Simulation summary

We ran DFT-r2SCAN on tetragonal Co$_4$IrGa$_5$ (space group P4/mmm, No. 123) and found that its absorption of a small sphere in water (400 to 700 nm) is 17 μm²/μm³ and its absorption of a small sphere in water (700 to 1350 nm) is 6.8 μm²/μm³.
When orthorhombic La$_2$Mg$_3$Sn$_4$ (space group Cmce, No. 64) is calculated with DFT-r2SCAN, the absorption of a small sphere in water (400 to 700 nm) is 15 μm²/μm³ and the absorption of a small sphere in water (700 to 1350 nm) is 5.1 μm²/μm³.
We ran DFT-r2SCAN on orthorhombic RhPd$_3$As$_2$ (space group Ibam, No. 72) and found that its absorption of a small sphere in water (400 to 700 nm) is 15 μm²/μm³ and its absorption of a small sphere in water (700 to 1350 nm) is 5.1 μm²/μm³.
We ran DFT-r2SCAN on orthorhombic Zr$_3$PtO (space group Cmcm, No. 63) and found that its absorption of a small sphere in water (400 to 700 nm) is 15 μm²/μm³ and its absorption of a small sphere in water (700 to 1350 nm) is 4.6 μm²/μm³.
We ran DFT-r2SCAN on cubic Ca$_2$RhAg (space group Fm-3m, No. 225) and found that its absorption of a small sphere in water (400 to 700 nm) is 33 μm²/μm³ and its absorption of a small sphere in water (700 to 1350 nm) is 4.4 μm²/μm³.
When orthorhombic TiPd$_6$In$_5$ (space group Cmmm, No. 65) is calculated with DFT-r2SCAN, the absorption of a small sphere in water (400 to 700 nm) is 20 μm²/μm³ and the absorption of a small sphere in water (700 to 1350 nm) is 4.4 μm²/μm³.
When La2CuAu3 (space group Fmmm) is calculated with DFT-r2SCAN, the absorption of a small sphere in water (400 to 700 nm) is 31 μm²/μm³ and the absorption of a small sphere in water (700 to 1350 nm) is 4.2 μm²/μm³.
We ran DFT-r2SCAN on WPt8Zn2 (space group C2/m) and found that its absorption of a small sphere in water (400 to 700 nm) is 9.3 μm²/μm³ and its absorption of a small sphere in water (700 to 1350 nm) is 3.4 μm²/μm³.
When orthorhombic SrInP (space group Pnma, No. 62) is calculated with r²SCAN+rVV10, the absorption of a small sphere in water (400 to 700 nm) is 8.7 μm²/μm³ and the absorption of a small sphere in water (700 to 1350 nm) is 4.1 μm²/μm³.
We ran DFT-r2SCAN on hexagonal PdAg$_2$Zn$_6$ (space group P-62m, No. 189) and found that its absorption of a small sphere in water (400 to 700 nm) is 16 μm²/μm³ and its absorption of a small sphere in water (700 to 1350 nm) is 2.4 μm²/μm³.
We ran DFT-r2SCAN on trigonal LaCeCu$_2$Ge$_2$ (space group P-3m1, No. 164) and found that its absorption of a small sphere in water (400 to 700 nm) is 16 μm²/μm³ and its absorption of a small sphere in water (700 to 1350 nm) is 4.6 μm²/μm³.
When Sc2SnSe (space group Pmmn) is calculated with DFT-r2SCAN, the absorption of a small sphere in water (400 to 700 nm) is 19 μm²/μm³ and the absorption of a small sphere in water (700 to 1350 nm) is 6.2 μm²/μm³.
When tetragonal ZrFeSi (space group P4/nmm, No. 129) is calculated with DFT-r2SCAN, the absorption of a small sphere in water (400 to 700 nm) is 16 μm²/μm³ and the absorption of a small sphere in water (700 to 1350 nm) is 5.1 μm²/μm³.
We ran DFT-r2SCAN on cubic NbCo$_4$Ru (space group F-43m, No. 216) and found that its absorption of a small sphere in water (400 to 700 nm) is 10 μm²/μm³ and its absorption of a small sphere in water (700 to 1350 nm) is 3.6 μm²/μm³.
We ran DFT-r2SCAN on tetragonal ScMnCu$_4$Al$_2$ (space group P4/mmm, No. 123) and found that its absorption of a small sphere in water (400 to 700 nm) is 19 μm²/μm³ and its absorption of a small sphere in water (700 to 1350 nm) is 5.1 μm²/μm³.
We ran r²SCAN+rVV10 on rhombohedral La$_4$Ir$_2$Se (space group R-3m, No. 166) and found that its absorption of a small sphere in water (400 to 700 nm) is 15 μm²/μm³ and its absorption of a small sphere in water (700 to 1350 nm) is 6.6 μm²/μm³.
When monoclinic La$_6$SbP$_2$Te$_3$ (space group C2/m, No. 12) is calculated with r²SCAN+rVV10, the absorption of a small sphere in water (400 to 700 nm) is 8.5 μm²/μm³ and the absorption of a small sphere in water (700 to 1350 nm) is 15 μm²/μm³.
When hexagonal Zr$_4$InSnC$_2$ (space group P-6m2, No. 187) is calculated with DFT-r2SCAN, the absorption of a small sphere in water (400 to 700 nm) is 15 μm²/μm³ and the absorption of a small sphere in water (700 to 1350 nm) is 5.4 μm²/μm³.
When tetragonal VMn$_6$Ge (space group P4/mmm, No. 123) is calculated with DFT-r2SCAN, the absorption of a small sphere in water (400 to 700 nm) is 14 μm²/μm³ and the absorption of a small sphere in water (700 to 1350 nm) is 6.3 μm²/μm³.
When Y3Ni2B2N3 (space group I4/mmm) is calculated with DFT-r2SCAN, the absorption of a small sphere in water (400 to 700 nm) is 16 μm²/μm³ and the absorption of a small sphere in water (700 to 1350 nm) is 14 μm²/μm³.
When monoclinic Sr$_2$Al$_2$Si$_3$ (space group C2/m, No. 12) is calculated with DFT-r2SCAN, the absorption of a small sphere in water (400 to 700 nm) is 9.6 μm²/μm³ and the absorption of a small sphere in water (700 to 1350 nm) is 4.0 μm²/μm³.
When tetragonal Y$_3$MgPd$_{12}$ (space group P4/mmm, No. 123) is calculated with DFT-r2SCAN, the absorption of a small sphere in water (400 to 700 nm) is 10 μm²/μm³ and the absorption of a small sphere in water (700 to 1350 nm) is 7.7 μm²/μm³.
When TiGaAl (space group I41/amd) is calculated with DFT-r2SCAN, the absorption of a small sphere in water (400 to 700 nm) is 15 μm²/μm³ and the absorption of a small sphere in water (700 to 1350 nm) is 5.0 μm²/μm³.
We ran DFT-r2SCAN on Mg5Ga6 (space group P63/mcm) and found that its absorption of a small sphere in water (400 to 700 nm) is 8.1 μm²/μm³ and its absorption of a small sphere in water (700 to 1350 nm) is 2.6 μm²/μm³.
We ran DFT-r2SCAN on Mg2Ni2Ga (space group Immm) and found that its absorption of a small sphere in water (400 to 700 nm) is 19 μm²/μm³ and its absorption of a small sphere in water (700 to 1350 nm) is 6.7 μm²/μm³.
When tetragonal Ca$_2$Rh$_5$Ga$_2$Sn (space group P4/mbm, No. 127) is calculated with DFT-r2SCAN, the absorption of a small sphere in water (400 to 700 nm) is 20 μm²/μm³ and the absorption of a small sphere in water (700 to 1350 nm) is 5.7 μm²/μm³.
When orthorhombic MgBi$_3$ (space group Imm2, No. 44) is calculated with r²SCAN+rVV10, the absorption of a small sphere in water (400 to 700 nm) is 12 μm²/μm³ and the absorption of a small sphere in water (700 to 1350 nm) is 3.0 μm²/μm³.
We ran DFT-r2SCAN on cubic Zr$_4$As$_3$ (space group I-43d, No. 220) and found that its absorption of a small sphere in water (400 to 700 nm) is 18 μm²/μm³ and its absorption of a small sphere in water (700 to 1350 nm) is 4.6 μm²/μm³.
When orthorhombic ErRhSi (space group Pnma, No. 62) is calculated with DFT-r2SCAN, the absorption of a small sphere in water (400 to 700 nm) is 15 μm²/μm³ and the absorption of a small sphere in water (700 to 1350 nm) is 6.5 μm²/μm³.
We ran DFT-r2SCAN on skutterudite BaPt$_4$Ge$_{12}$ and found that its absorption of a small sphere in water (400 to 700 nm) is 15 μm²/μm³ and its absorption of a small sphere in water (700 to 1350 nm) is 5.6 μm²/μm³.
We ran DFT-r2SCAN on hexagonal Zr$_6$RhAl$_2$ (space group P-62m, No. 189) and found that its absorption of a small sphere in water (400 to 700 nm) is 14 μm²/μm³ and its absorption of a small sphere in water (700 to 1350 nm) is 5.3 μm²/μm³.
We ran DFT-r2SCAN on Ce8Re13B12 (space group R-3m) and found that its absorption of a small sphere in water (400 to 700 nm) is 10 μm²/μm³ and its absorption of a small sphere in water (700 to 1350 nm) is 3.7 μm²/μm³.